Calculated properties

Task: estimate the r2SCAN result for the (110) surface of SnB4O7 (Pmn21).
Answer: surface energy 0.74 J/m²

Q: What does r2SCAN give for Ba3Cr2S6 (R-3c)?
A: The highest phonon frequency is 330 cm-1, the mean phonon frequency is 182 cm-1, the Debye temperature of the mean phonon frequency is 349 K, the widest phonon gap is 0 cm-1, the zero point energy is 33.8 meV/atom and the isochoric specific heat at 298 K is 0.359 J/(g K).

Task: estimate the PBEsol result for a thin (110)-oriented layer of calcium tin oxide (CaSnO3) (about 12 Å thick (on the ordered crystal's own axes), with Sr for the outermost Ca).
Answer: mean distance to the nearest neighbour 2.092 Å, height between the outermost atoms 11.34 Å and distance from a replaced site to the nearest atom of the rest of the film 2.323 Å

Q: What does r2SCAN give for LaRuRhSi2 (I-4m2)?
A: The permittivity at 633 nm (ε1) is 3.6 and the permittivity at 633 nm (ε2) is 17.

Q: What does r2SCAN give for Sr2MnZrS5 (Cmc21)?
A: The largest spin moment within a sphere is 4.02 μB and the best other order less best altermagnet is -55 meV per magnetic atom.

Q: What does r2SCAN give for Y3MgAl8 (R3m)?
A: The interband ε2 (0.5 eV) is 98, the interband ε2 (0.75 eV) is 57, the interband ε2 (1 eV) is 35, the interband ε2 (1.25 eV) is 27, the interband ε2 (1.5 eV) is 32 and the interband ε2 (2 eV) is 34.

Task: estimate the PBEsol result for Ti2Ag3(110) (P4/nmm) (9.4 Å film).
Answer: surface energy 1.58 J/m²

Task: estimate the r²SCAN+U result for Ag3CoF6 (P21/c).
Answer: volume 13.7 Å³ per atom

Q: What does r²SCAN0, of the electrons alone, at long wavelengths give for Ba3Lu4O9 (R32)?
A: The birefringence is 0.030 and the refractive index is 1.903.

Task: estimate the r²SCAN+rVV10 result for RbSn2Br5 (I4/mcm) (remark: has imaginary modes; without LO-TO splitting).
Answer: top optical phonon 179 cm⁻¹

Q: What does r²SCAN with HSE06 band edges give for a La_Sr center in brownmillerite Sr2ScGaO5 (in the growth that favours it most)?
A: The formation energy with Fermi level at valence band top (charge +1) is -2.74 eV and the formation energy with Fermi level at valence band top (charge -1) is 4.86 eV.

Task: estimate the r2SCAN result for Ag2Au6Ga (Immm).
Answer: mean Bader charge (Ag) 0.25 e, mean Bader charge (Au) -0.23 e and mean Bader charge (Ga) 0.86 e

Task: estimate the r2SCAN result for thorium titanate (ThTi2O6) (C2/c) (at 600 K).
Answer: lattice thermal conductivity 2.5 W/(m K), isotopically pure lattice thermal conductivity 2.5 W/(m K), lattice thermal conductivity in 100 nm grains 2.2 W/(m K), lattice thermal diffusivity 0.79 mm²/s, isochoric heat capacity 3.15 MJ/(m³ K) and heat capacity weighted anharmonic linewidth percent of frequency 6.8

Q: What does r2SCAN give for La2IrCu (Amm2) (remark: metallic, and in good metals electrons carry most of the heat)?
A: The bulk over shear modulus is 3.93, the longitudinal sound speed is 3.27 km/s, the transverse sound speed is 1.43 km/s, the mean sound speed is 1.61 km/s, the Debye temperature is 165 K and the minimum lattice thermal conductivity is 0.41 W/(m K).

Q: What does r²SCAN with HSE06 band edges give for Tb on Cu's site in CuBSeS (Cc) (in the growth that favours it most) (remark: further charges may be stable)?
A: The formation energy with Fermi level at valence band top (charge +2) is 2.61 eV, the formation energy with Fermi level at valence band top (charge +1) is 4.07 eV and the formation energy with Fermi level at valence band top (charge 0) is 5.60 eV.

Task: estimate the r²SCAN+rVV10 result for AsI3F6 (P-1).
Answer: gap slope with pressure -108 meV/GPa, calculated gap slope with log volume 1.32 eV, calculated least direct gap slope with log volume 0.43 eV and hydrostatic bulk modulus 12.2 GPa